Simulation summary

r2SCAN+rVV10 run on AlInZnSe4 [No. 82], at T = 300 K finished: cubic anharmonic force as a percentage of the harmonic force at classical thermal displacements = 18, 100 × τ_4ph⁻¹/τ_total⁻¹ for heat-carrying modes = 9, off-diagonal contribution to lattice thermal conductivity in percent = 1
r2SCAN+U run on Cr3WP6O24 [No. 1] finished: 3d orbital population per Cr atom (occupied states) = 3.9, chromium 3d band centre (filled states only, valence band top at zero) = -3.32 eV, 5d orbital population per W atom (occupied states) = 3.0, tungsten 5d band centre (filled states only, valence band top at zero) = -6.01 eV, 3p orbital population per P atom (occupied states) = 1.0, phosphorus 3p band centre (filled states only, valence band top at zero) = -5.59 eV
r2SCAN meta-GGA run on La2Rh2Pd4B [P4/mmm] finished: reflectivity at 450 nm = 49 %, reflectivity at 550 nm = 55 %, reflectivity at 633 nm = 54 %, reflectivity at 650 nm = 54 %
r2SCAN shifted to the HSE06 gap run on ZrGa2Ba3O8 [No. 164] finished: threshold energy for direct absorption of 1 per micrometer = 5.50 eV, calculated excess of the optical onset over the energy gap = 0.07 eV, threshold energy for direct absorption of 10 per micrometer = 6.24 eV, absorption coefficient at 589 nm from direct transitions = 0.00 per μm, maximum theoretical PV efficiency for a 0.5-micrometer-thick absorber (direct absorption only) = 0.0 %
r2SCAN meta-GGA run on Ti7B3 glass (remark: a learned potential made the glass; this method failed its lab check) finished: κ_e + κ_L at 100 K = 1.67 W m⁻¹ K⁻¹, κ_e + κ_L at 150 K = 2.38 W m⁻¹ K⁻¹, κ_e + κ_L at 200 K = 3.02 W m⁻¹ K⁻¹, κ_e + κ_L at 250 K = 3.63 W m⁻¹ K⁻¹, κ_e + κ_L at 400 K = 5.42 W m⁻¹ K⁻¹, κ_e + κ_L at 500 K = 6.64 W m⁻¹ K⁻¹
PET-OMat-S (machine-learned potential) run on Cu2YCaGe2 [No. 164] finished: lowest zone-center optical phonon frequency (negative if imaginary) = 55.79 cm⁻¹
r2SCAN+rVV10 run on PbSe3 [P21/m], (102) surface finished: surface energy = 0.25 J/m²
r2SCAN meta-GGA run on SnGaHf4N2 [No. 187] finished: avg. Bader vol. (Hf) = 14.0 Å^3, avg. Bader vol. (Ga) = 22.2 Å^3, avg. Bader vol. (Sn) = 25.6 Å^3, avg. Bader vol. (N) = 12.0 Å^3